Simulation summary

crystal & space group & case & theory & remark & result & observed \\
\hline
CaSnF$_6$ & Fm$\bar{3}$m & - & vdW-DF-C09 & - & formation energy from the elements -3.18 eV/atom & - \\
CaH$_{12}$O$_6$Br$_2$ & P321 & +1% [0001] uniaxial strain, lateral dimensions fixed & DFT-PBEsol & - & computed minimum vertical band gap 4.174 eV & - \\
NaTm$_2$AgTe$_4$ & C2/m & - & HSEsol & 4f levels left out & computed minimum vertical gap between the valence and conduction bands 1.63 eV & - \\
GaAlPSb & Pmm2 & -2.4% [010] uniaxial strain & DFT-PBEsol & - & V/N 24.0 Å³ per atom & - \\
Ba$_2$Pt & P$\bar{3}$m1 & - & r2SCAN+rVV10 & - & calculated density 5.73 g cm⁻³; energy above the lowest-energy combination of other phases 17 meV atom⁻¹; cohesive energy per atom 4.18 eV/atom; total DOS at the Fermi energy 0.50 per eV per atom & - \\
cubic perovskite BaMoO$_3$ & Pm$\bar{3}$m & - & DFT-r2SCAN & - & calculated density 7.01 g cm⁻³; energy above the lowest-energy combination of other phases -24 meV atom⁻¹; cohesive energy per atom 5.88 eV/atom; total DOS at the Fermi energy 0.31 per eV per atom & density 7.08 g/cm³ (cubic perovskite, theoretical density) \\
Ta3InC & Pm-3m & - & DFT-PBEsol & - & formation energy from the elements -0.04 eV/atom & - \\
ZnBe$_4$Se$_5$ & R3m & temperature: 300, bands: hse06, carriers: holes, doping: 19 & AMSET (r2SCAN's bands fitted to HSE06's, with spin-orbit coupling) & - & relative contribution of polar optical phonons to hole scattering in the pure crystal at 300 K 75 %; polar optical phonon scattering rate of holes in the pure crystal at 300 K 18.7 per ps & - \\